Formula & Space group & Method & Result \\
\hline
Y$_{2}$Ir$_{2}$Ge & No. 15 & DFT-r2SCAN & unit cell volume (Z = 4) 402.0 Å³ \\
Ta$_{2}$W$_{2}$Ru & No. 69 & MACE-MPA-0 (machine-learned potential) & unit cell volume 328.3 Å³; number of atoms in the cell 20 \\
GeSiO$_{4}$ & No. 13 & DFT-r2SCAN & unit cell volume 100.7 Å³; number of formula units Z 2 \\
NaCaAsO$_{4}$ & No. 62 & DFT-r2SCAN & unit cell volume (28 atoms) 397.9 Å³; volume per atom 14.21 Å³ \\